S [P3221] by DFT-HSE06 -> high-frequency relative permittivity 5.00, refr. index 2.24, birefringence Δn 0.813, optical reflectivity at photon energies below Eg 0.146, optical polarizability 3.25 Å³ per formula unit; vs experiment: S (amorphous): refractive index = 2.02 (at 589 nm); S (sulphur, Fddd): size of the birefringence = 0.287 (at 589 nm, gamma minus alpha)
BiInS2 [R-3m], (0001) surface plane, Bi termination above S by r2SCAN+rVV10 -> WF 3.00 eV
K4BiF [Cmcm] by r2SCAN+rVV10 -> electric field gradient Vzz at Bi -12.1 ×10²¹ V/m², asymmetry parameter η of the Bi EFG tensor 0.38, Bi quadrupolar coupling constant CQ (absolute value) 123 MHz, frequency of the uppermost Bi NQR line 20.3 MHz, electric field gradient Vzz at F 1.44 ×10²¹ V/m², asymmetry parameter η of the F EFG tensor 0.31
tetragonal perovskite potassium niobate, substitutional S on the O site (next to 2 Nb), 1 in 24 by AK13 -> calculated largest energy gap near the Fermi level 1.465 eV, calculated energy gap between occupied and unoccupied states 1.465 eV
Ba3MnUS6 [R-3c] by r2SCAN+rVV10 -> bulk-to-shear modulus ratio 1.72, longitudinal speed of sound 4.36 km s⁻¹, shear-wave speed cs 2.50 km s⁻¹, average acoustic velocity 2.77 km s⁻¹, ΘD 279 K, amorphous limit of the lattice thermal conductivity 0.59 W m⁻¹ K⁻¹
BaMgAu2In [I-4m2] by DFT-r2SCAN -> DOS(EF) 0.55 per eV per atom
Sc2SnP [Cmcm] by DFT-r2SCAN -> number of 3p electrons per phosphorus atom in filled states 4.1, normalized first moment of the occupied P 3p projected density of states about EF -2.79 eV
potassium difluorophosphate (KPO2F2) [Pnma] by DFT-r2SCAN -> electric field gradient Vzz at O 7.58 ×10²¹ V/m², asymmetry parameter η of the O EFG tensor 0.21, O quadrupolar coupling constant CQ (absolute value) 4.69 MHz, frequency of the uppermost O NQR line 1.40 MHz
CaAl2TeO6 [C2/c] by r2SCAN shifted to the HSE06 gap -> refractive index n along [010] at λ = 589 nm 1.82, n(589 nm) at 4° from the a axis 1.88, refractive index (589 nm, nearly ⊥ ab plane) 1.93
Na2UO2(BO3) [Cmcm], (110) surface, ending in O over U, from the bulk band edges by r2SCAN+U -> valence band maximum below the vacuum level 4.47 eV
Ga5NP3As [Imm2] by DFT-HSE06 -> calculated minimum direct energy gap 1.289 eV, reciprocal of the direction-averaged inverse hole effective mass 0.227 m_e
TlPu2S6 [Immm] by DFT-r2SCAN -> site-resolved magnetic moment (Pu) 4.43 μ_B
Ir3Ga7 [Im-3m] by DFT-r2SCAN -> interband part of Im ε(ω) at a photon energy of 3 eV 11, interband part of Im ε(ω) at a photon energy of 5 eV 10
Ba2GaBi3 [Pmm2] by r2SCAN+rVV10 -> electric field gradient Vzz at Ga -4.54 ×10²¹ V/m², asymmetry parameter η of the Ga EFG tensor 0.89, Ga quadrupolar coupling constant CQ (absolute value) 18.8 MHz, frequency of the uppermost Ga NQR line 10.5 MHz
CoCuAl [I4mm], -1.5% uniaxial strain along [100] by DFT-r2SCAN -> unit-cell edge length c 8.678 Å, density ρ 7.180 g/cm³, avg. NN distance rNN 2.428 Å, minimum first-shell distance around Cu 2.482 Å, maximum first-shell bond length around copper 2.865 Å
Ti2CN [Fd-3m] by DFT-r2SCAN -> volume per atom 9.8 Å³/atom